## FeGeSbO₆ (space group P3̄1c, #163)
r2SCAN+U results
site-averaged Fe spin moment (incl. induced contributions): 5 μB

## YNi₄Au (space group F4̄3m, #216)
r2SCAN meta-GGA results
site-averaged Ni spin moment (incl. induced contributions): 0.34 μB

## MnS₂O₆F₂ (space group P3̄, #147)
r2SCAN+U+rVV10 results
site-averaged Mn spin moment (incl. induced contributions): 5 μB

## TlNi(SO₄)₂ (space group C2/m, #12)
r2SCAN meta-GGA results
site-averaged Ni spin moment (incl. induced contributions): 1 μB

## Na₃MnRh₃S₈ (space group R3̄m, #166)
r2SCAN meta-GGA results
site-averaged Mn spin moment (incl. induced contributions): 3 μB

## Ag2CoV2S6 (space group C2/m)
r2SCAN meta-GGA results
site-averaged V spin moment (incl. induced contributions): 1.5 μB

## NiIr₂ (space group P3̄m1, #164)
r2SCAN meta-GGA results
site-averaged Ni spin moment (incl. induced contributions): 0.69 μB

## RhPd₆Ag (space group C2/m, #12)
r2SCAN meta-GGA results
site-averaged Rh spin moment (incl. induced contributions): 1.41 μB

## BaCo(PO₄)₂ (space group R3̄, #148)
r2SCAN+U results
site-averaged Co spin moment (incl. induced contributions): 1 μB

## Cs₅IrO₆ (space group C2/m, #12)
r2SCAN meta-GGA results
site-averaged Ir spin moment (incl. induced contributions): 1.98 μB

## alpha-NaFeO₂
r2SCAN+U results
site-averaged Fe spin moment (incl. induced contributions): 5 μB

## NaCu₂H₃S₂O₁₀ (space group C2/m, #12)
r2SCAN+U results
site-averaged Cu spin moment (incl. induced contributions): 1 μB